Crystal & Symmetry & System & Functional & Remark & Result \\
\hline
ordered Ba$_{0.25}$Sr$_{0.75}$F$_2$ & Pm$\bar{3}$m & point defect O$_{F}$, growth conditions most conducive to defect formation & r2SCAN with HSE06 band edges & - & formation energy with Fermi level at valence band top (charge +2) -1.12 eV; formation energy with Fermi level at valence band top (charge 0) 1.29 eV; formation energy with Fermi level at valence band top (charge -1) 5.68 eV \\
Ba3WO6 & P1 & - & r²SCAN & - & elastic constant (C24) -3.2 GPa; elastic constant (C25) 3.6 GPa; elastic constant (C26) 1.6 GPa; elastic constant (C34) -3.9 GPa; elastic constant (C35) 3.4 GPa; elastic constant (C36) 0.5 GPa \\
Sn$_4$Se$_3$S$_2$ & C2/m & - & r2SCAN+rVV10 & - & nearest neighbours (Sn–S) 2.68 Å; nearest neighbours (Sn–Se) 2.82 Å \\
La$_2$Ni$_4$GaSb$_3$ & P$\bar{4}$m2 & - & r²SCAN & - & permittivity at 633 nm (ε1) 3.8; permittivity at 633 nm (ε2) 15 \\
C15 TbMn2 & Fd-3m & - & r²SCAN & - & absorption of a small sphere in water (400 to 700 nm) 19 μm²/μm³; absorption of a small sphere in water (700 to 1350 nm) 5.0 μm²/μm³ \\
TiN(100) [Fm$\bar{3}$m] on an InF$_3$(01$\bar{1}$2) [R$\bar{3}$c] substrate & - & - & r2SCAN+rVV10 & this method failed a lab check: work of separation & work of separation 1.25 J/m² \\
RbCdNiCl$_6$ & C2 & - & r2SCAN+U+rVV10 & - & mean Bader charge (Rb) 0.89 e; mean Bader charge (Cd) 1.22 e; mean Bader charge (Ni) 1.19 e; mean Bader charge (Cl) -0.55 e \\
Sr$_2$MgNiSn$_6$ & P$\bar{3}$m1 & - & r²SCAN & - & interband ε2 (0.5 eV) 90; interband ε2 (0.75 eV) 55; interband ε2 (1 eV) 37; interband ε2 (1.25 eV) 29; interband ε2 (1.5 eV) 30; interband ε2 (2 eV) 21 \\